DFT results

When Zr (α (hcp), P63/mmc) is measured, the mean surface energy is 1.9 J/m². We ran DFT (r2SCAN) on the (10-10) surface of Zr in P63/mmc (ending in half a plane of Zr over Zr) and found that its surface formation energy is 1.7 J/m2.

When the (101̄1) surface plane of hexagonal BaCO₃ in P6̄2m, no. 189 is calculated with DFT (r2SCAN) (remark: perhaps lowered by a distortion), the surface formation energy is 0.3 J/m2.